| compound | symmetry | theory | result |
|---|---|---|---|
| Ca2BiI | P3m1 | GGA-PBEsol | unit cell volume (4 atoms) 155.8 Å³; volume per atom 38.95 Å³ |
| chalcopyrite ZnGeAs2 | I-42d | r²SCAN | volume of the conventional unit cell 360.7 Å³; number of atoms in the cell 16; volume per atom 22.55 Å³ |
| trigonal IrPtCu | #156 | GGA-PBE | conventional cell volume (3 atoms) 42.55 Å³ |
| MgLi2SnS4 | I-42m | r2SCAN-L | cell volume 346.5 Å³; number of atoms in the cell 16 |
| trigonal CdBeSSe | #156 | GGA-PBE | unit-cell volume 171.9 Å³; number of atoms in the cell 8; volume per atom 21.49 Å³ |
| orthorhombic dicalcium stannate | #55 | MACE-MPA-0 (machine-learned potential) | volume of the conventional unit cell (14 atoms) 189.1 Å³ |
| tetragonal NbFeNiGa | #119 | MACE-MPA-0 (machine-learned potential) | volume of the unit cell (Z = 2) 106.4 Å³ |
| triclinic Ca$_5$Cr$_2$N$_7$ | #2 | r²SCAN | volume of the conventional unit cell (28 atoms) 395.1 Å³; volume per atom 14.11 Å³ |
| hexagonal MgAuZn$_2$ | #186 | GGA-PBEsol | conventional cell volume (Z = 2) 133.8 Å³; volume per atom 16.73 Å³ |
| trigonal CsYCdCl$_6$ | #149 | GGA-PBEsol | volume of the unit cell (9 atoms) 307.7 Å³ |
| tetragonal Ca$_3$Sb | #129 | r²SCAN | volume of the conventional unit cell 2780 Å³; number of atoms in the cell 80; volume per atom 34.75 Å³ |
| rhombohedral Ag$_3$TeSe$_3$Br | #160 | GGA-PBEsol | unit-cell volume (hexagonal axes, 24 atoms) 656.1 Å³; volume per atom 27.34 Å³ |
| triclinic MnFe$_5$(PO$_4$)$_6$ | #1 | r2SCAN+U | volume of the unit cell (36 atoms) 427.3 Å³ |
| tetragonal AgSc$_2$AsSe$_2$ | #119 | GGA-PBEsol | volume of the conventional unit cell 321.9 Å³; number of formula units Z 2 |
| Li2HfO3 | Cmmm | HSE | volume of the unit cell (Z = 2) 126.9 Å³ |
| Fe2Pt2PdNi | Cm | LDA | unit-cell volume (Z = 2) 153.3 Å³ |